Computed values

Within HSE06 with r2SCAN's spin-orbit shift, a bilayer with MoSi2N4 on top of arsenene is found to have a calculated bandgap of arsenene of 2.12 eV and a calculated bandgap of MoSi2N4 of 2.40 eV.
a bilayer with BiTeCl on top of In2Se3-oct was studied in HSE06 with r2SCAN's spin-orbit shift, where its calculated bandgap of In2Se3-oct equals 1.50 eV.
Within HSE06 with r2SCAN's spin-orbit shift, a bilayer with ZrSSe on top of PtSSe is found to have a calculated bandgap of PtSSe of 2.11 eV and a calculated bandgap of ZrSSe of 1.38 eV.
Within HSE06 with r2SCAN's spin-orbit shift, a bilayer with phosphorene on top of CdI2 is found to have a calculated bandgap of CdI2 of 3.12 eV and a calculated bandgap of phosphorene of 1.55 eV.
a bilayer with HgI2 on top of MgAl2Se4 was studied in HSE06 with r2SCAN's spin-orbit shift, where its calculated bandgap of MgAl2Se4 equals 2.10 eV and its calculated bandgap of HgI2 equals 2.56 eV.